formula, space group, system, method, lowest optical phonon at the zone centre (negative if imaginary) [cm⁻¹]
InAlN2, "R-3m, #166", "(0001) biaxial strain, ε = +1.2%", r²SCAN, 185.2